Simulation summary

| Crystal | Symmetry | System | Theory | Remark | Result |
|---|---|---|---|---|---|
| orthorhombic calcium scandium sulfide CaSc2S4 | Pnma | Zr atom occupying a Sc lattice site (Zr_Sc), 4c site at fractional coordinates (0.09, 0.25, 0.9), growth optimized for forming this defect | r2SCAN with HSE06 band edges | - | formation energy with Fermi level at valence band top (charge +1) -1.60 eV; formation energy with Fermi level at valence band top (charge 0) 0.39 eV; formation energy with Fermi level at valence band top (charge -1) 3.19 eV |
| 2H-WSe2 | - | F atom occupying a Se lattice site (F_Se), in the growth regime where the defect forms most readily | r2SCAN+rVV10 with HSE06 band edges | - | formation energy with Fermi level at valence band top (charge +1) 1.21 eV; formation energy with Fermi level at valence band top (charge 0) 2.03 eV; formation energy with Fermi level at valence band top (charge -1) 3.37 eV |
| scheelite-type LuVO4 | - | vanadium antisite on the Lu site, in the growth regime where the defect forms most readily | r2SCAN with HSE06 band edges | further charges may be stable | formation energy with Fermi level at valence band top (charge 0) 1.37 eV; formation energy with Fermi level at valence band top (charge -1) 4.65 eV |
| monoclinic AgZnPO4 | P21 | interstitial O (O_i), chemical potential limit: equilibrium with host decomposition phases | r2SCAN with HSE06 band edges | - | formation energy with Fermi level at valence band top (charge -1) 4.43 eV; formation energy with Fermi level at valence band top (charge -2) 7.44 eV |